DFT-r2SCAN run on ErCrB₄ (Pbam) (remark: 4f moments left out) finished: logarithmic derivative of the magnetic moment with respect to volume = 2.19, incompressibility K = 209 GPa
DFT-r2SCAN run on Sc2MnRh3 (Cmmm) finished: logarithmic derivative of the magnetic moment with respect to volume = 0.38, incompressibility K = 157 GPa
DFT-r2SCAN run on ZrCrGe (P-62m) finished: logarithmic derivative of the magnetic moment with respect to volume = 1.43, incompressibility K = 127 GPa
DFT-r2SCAN run on Mn2Co2NiRhGa2 (P-4m2) finished: logarithmic derivative of the magnetic moment with respect to volume = 0.59, incompressibility K = 178 GPa
r2SCAN+U run on Ca2NiRuO6 (C2/m) finished: logarithmic derivative of the magnetic moment with respect to volume = 0.01, incompressibility K = 152 GPa
DFT-r2SCAN run on Cr₃MnPt₁₂ (P4/mmm) finished: logarithmic derivative of the magnetic moment with respect to volume = 0.62, incompressibility K = 234 GPa
DFT-r2SCAN run on Mn₅Al (Cmmm) finished: logarithmic derivative of the magnetic moment with respect to volume = 0.98, incompressibility K = 73.0 GPa
DFT-r2SCAN run on copper nickel tin sulfide (P1) finished: logarithmic derivative of the magnetic moment with respect to volume = 0.72, incompressibility K = 75.8 GPa
DFT-r2SCAN run on Mn₆FeCo (P4/mmm) finished: logarithmic derivative of the magnetic moment with respect to volume = 0.72, incompressibility K = 112 GPa
DFT-r2SCAN run on VCrB₃ (Cmcm) finished: logarithmic derivative of the magnetic moment with respect to volume = 2.53, incompressibility K = 256 GPa
DFT-r2SCAN run on Mg2Co3P (R-3m) finished: logarithmic derivative of the magnetic moment with respect to volume = 1.22, incompressibility K = 146 GPa
DFT-r2SCAN run on Sc₄CP₂ (Pbam) finished: logarithmic derivative of the magnetic moment with respect to volume = 2.51, incompressibility K = 106 GPa